DFT results

1. alpha-germanium nitride(10-11) slab: r2SCAN meta-GGA (remark: may be polar) γ$_{surf}$ 2.23 J m⁻²
2. Si$_{0.49}$Na$_{0.31}$Ge$_{0.14}$Al$_{0.06}$O$_{1.5}$ glass: r2SCAN with HSE06's shift (remark: a learned potential made the glass) computed Tauc-plot optical bandgap 5.366 eV, refractive index (633 nm) 1.530
3. Cd$_{2}$Cl$_{9}$K$_{3}$Sr (P-3m1): r2SCAN+rVV10 shifted to the HSE06 gap energy at which direct absorption first reaches 1 per micrometre 5.18 eV, computed E$_{onset}$ − E$_{g}$ 0.55 eV, energy at which direct absorption first reaches 10 per micrometre 5.73 eV, linear absorption coefficient (direct transitions, 589 nm) 0.00 per μm, ideal PCE at 0.5 μm absorber thickness (direct transitions only) 0.0 %
4. AlAsGaP (R3m), -3% uniaxial strain along [0001], other dimensions held: r2SCAN meta-GGA lowest zone-center optical phonon frequency (negative if imaginary) 74.65 1/cm
5. GaS$_{4}$ScSr (P4/nbm): GGA-PBEsol lowest zone-center optical phonon frequency (negative if imaginary) 50.81 1/cm, direction-averaged optical dielectric constant 5.729, direction-averaged n(0) 2.393, n$_{e}$ − n$_{o}$ 0.199
6. PRu$_{2}$SiY (I4mm): GGA-PBEsol volume 15.7 A^3/atom
7. amorphous Zr44Hf37Ta19 oxide: r2SCAN+rVV10 (remark: a learned potential made the glass) mass density 7.570 g/cm3, Young modulus 134.246 GPa, average number of nearest neighbors per cation 6.435, mean bond length 2.101 angstrom, formation energy E$_{f}$ -3.557 eV atom⁻¹
8. AuCuIn$_{2}$Te$_{4}$ (I-4): N12 largest normal-mode wavenumber at the simulation cell's Brillouin-zone center 166.8 1/cm
9. Al$_{2}$CoSi$_{2}$ (C2/m): r2SCAN meta-GGA maximum ρλ over the transport axes 25.6 ×10⁻¹⁶ Ω m²
10. CLaN$_{2}$O$_{2}$U (Cm): r2SCAN meta-GGA nearest-neighbour C–N distance 1.23 angstrom, nearest-neighbour U–O distance 2.28 angstrom, nearest-neighbour La–O distance 2.40 angstrom
11. AgAlCd$_{2}$O$_{4}$ (I-42m): HSE06+SOC intrinsic Seebeck coefficient at 900 K -579 uV/K
12. La$_{2}$MgO$_{4}$ (Pbcm): r2SCAN meta-GGA optical permittivity ε$_{opt}$ 4.24, minimum optical phonon frequency at q = 0 -62 1/cm, top of the phonon spectrum at Γ with the LO–TO correction applied 650 1/cm
13. lithium nitride (Pm-3m), +2% uniaxial strain along [001]: WC energy relative to the unstrained structure 1.911 meV/atom, σ$_{uniaxial}$ (tensile > 0) 2.041 GPa
14. Pd(NO$_{3}$)$_{2}$·2H$_{2}$O (P2$_{1}$/c): r2SCAN+rVV10 electron band mass 4.20 m_0
15. CLa$_{2}$P$_{3}$ (Imm2), on the lattice of La2B3C: GGA-PBEsol computed E$_{g}$ 0.00 eV
16. Zr4FeRh3 (P4/mmm): r2SCAN meta-GGA principal EFG component V$_{zz}$ at the Fe site 1.55 ×10²¹ V/m², electric field gradient asymmetry η at the iron nucleus 0.00
17. NZr$_{2}$ (I4$_{1}$/amd): r2SCAN meta-GGA ρ 6.62 g/cm3, energy relative to competing phases 5 meV/atom, cohesive energy (E$_{coh}$) 6.76 eV atom⁻¹, density of states at the Fermi energy 0.41 per eV per atom
18. O$_{3}$PtSr(1 1 0) slab (Cmcm), 12.2 Å film: HISS+SOC surface ionization energy 6.24 eV
19. C12H10Cl2HgN2O4 (P-1): r2SCAN+rVV10 second-order elastic constant C$_{45}$ -6.0 GPa, second-order elastic constant C$_{46}$ 3.2 GPa, second-order elastic constant C$_{56}$ -1.7 GPa
20. C$_{16}$H$_{8}$O$_{10}$Sc$_{2}$ (I4$_{1}$22): r2SCAN+rVV10 slope of E$_{g}$ versus pressure 25.3 meV/GPa, computed volumetric deformation potential of the energy gap -0.93 eV, computed dE_g^dir/d ln V -0.97 eV, bulk modulus B 36.9 GPa
21. In_Si at the Ti$_{5}$Si$_{3}$(0001)/Si(111) interface, 1.95×10¹⁴ per cm²: r2SCAN meta-GGA (remark: another sort of site lies lower; the contact is strongly strained; an idealized interface; this method failed its lab check) energy of the substitutional solute deep inside the Si region, relative to the primary interface site 1.58 eV, substitutional dopant energy in the sixth silicon atomic layer from the interface, referenced to the primary interface site 1.50 eV, energy at the substitutional site in the third Si atomic layer relative to the main interface site 1.03 eV, E(Si site, 2nd atomic layer of Si) − E(main interface site) 0.00 eV, relative energy when substituting for Si in the first Si atomic layer (main interface site = 0) 0.44 eV, energy at the Si site in bulk Ti$_{5}$Si$_{3}$ relative to the main interface site 1.84 eV
22. B-Nb2O5 (C2/c), Sn on Nb's site: DD-RSH-CAM (remark: further charges may be stable) zero-phonon line (ZPL) for electron capture at q = 0 2.94 eV, lattice reorganization energy λ (e⁻ capture, initial q = 0) 1.68 eV, mean phonon energy of the q → q − 1 electron-capture transition with q = 0 50 meV, Huang–Rhys factor (lower bound) for electron capture in the 0 charge state 33.6, classical activation energy for non-radiative electron capture by a centre of charge 0 0.24 eV, peak photon energy emitted if electron capture by the 0 charge state is radiative 1.26 eV
23. NiO$_{2}$Rh (R-3m): r2SCAN+U absorption cross section per unit volume of a small sphere in water from 400 to 700 nm 40 μm²/μm³, absorption cross section per unit volume of a small sphere in water from 700 to 1350 nm 4.6 μm²/μm³
24. InBiO4 (P2/c), -1.5% biaxial strain in the (001) plane: HSE06 hybrid DFT volume 12.7 A^3/atom